First-principles data

DFT (r2SCAN) run on tetragonal Al4NiCuRh6 (I4/mmm), (100) biaxial strain, ε_∥ = -2.25%, ε_⊥ = 0 finished: lowest optical phonon at the zone centre (negative if imaginary) = 90.10 cm⁻¹
DFT-PBEsol run on hexagonal Al3Cu2Ba (P6/mmm) finished: lowest optical phonon at the zone centre (negative if imaginary) = 100.9 cm⁻¹, resistivity from phonons at 300 K (in the basal plane) = 22.56 μΩ cm, resistivity from phonons at 300 K (along c) = 13.55 μΩ cm, electron-phonon coupling constant λ = 0.371, electrons' mean free path at 300 K = 8.666 nm
DFT (r2SCAN) run on GaBAsSb (P3m1) finished: lowest optical phonon at the zone centre (negative if imaginary) = 36.70 cm⁻¹
DFT (r2SCAN) run on H4NF (P-43m), +3% shear strain between [110] and [001] finished: lowest optical phonon at the zone centre (negative if imaginary) = 224.8 cm⁻¹
DFT (r2SCAN) run on trigonal SrGeSeO6 (P312) finished: lowest optical phonon at the zone centre (negative if imaginary) = 128.0 cm⁻¹, mean electronic relative permittivity = 3.307, long-wavelength refractive index (mean over directions) = 1.819, birefringence (extraordinary less ordinary index) = -0.158
PET-OMAD-S (machine-learned potential) run on In3Al2P4Sb (R3m), +4.5% biaxial strain in the (0001) plane finished: lowest optical phonon at the zone centre (negative if imaginary) = 33.34 cm⁻¹
DFT-PBEsol run on orthorhombic AlAgTa (Imma) finished: lowest optical phonon at the zone centre (negative if imaginary) = 42.79 cm⁻¹
DFT (r2SCAN) run on tetragonal NiPtCo2Cu2 (P4/mmm) finished: lowest optical phonon at the zone centre (negative if imaginary) = 79.17 cm⁻¹
hybrid DFT (HSE06) run on tetragonal SnInMg2Sr (I4mm), +3.6% shear deformation between [110] and [001] finished: lowest optical phonon at the zone centre (negative if imaginary) = 72.35 cm⁻¹
DFT-PBEsol run on rhombohedral SnPb3Se4 (R-3m) finished: lowest optical phonon at the zone centre (negative if imaginary) = 40.21 cm⁻¹
hybrid DFT (HSE06) run on trigonal Zn5HgMg2Te8 (P3m1) finished: lowest optical phonon at the zone centre (negative if imaginary) = 15.93 cm⁻¹
vdW-DF2 run on orthorhombic AlInSbBi (Pmm2), under biaxial strain of -0.8% in the (010) plane finished: lowest optical phonon at the zone centre (negative if imaginary) = 34.06 cm⁻¹
DFT (r2SCAN) run on orthorhombic SnNi4La (Cmmm) finished: lowest optical phonon at the zone centre (negative if imaginary) = 86.85 cm⁻¹
hybrid DFT (HSE06) run on hexagonal Y4C2SbP (P-6m2) finished: lowest optical phonon at the zone centre (negative if imaginary) = 64.90 cm⁻¹
PET-OMat-S (machine-learned potential) run on tetragonal NbLiNa2S4 (P-42m) finished: lowest optical phonon at the zone centre (negative if imaginary) = 43.48 cm⁻¹
DFT-PBEsol run on orthorhombic Al3GaP2As2 (Amm2), at a pressure of 6 GPa finished: lowest optical phonon at the zone centre (negative if imaginary) = 62.32 cm⁻¹, mean lattice thermal conductivity at 300 K = 32.58 W/(m K), mean lattice thermal conductivity at 300 K with a single isotope of each element = 33.00 W/(m K)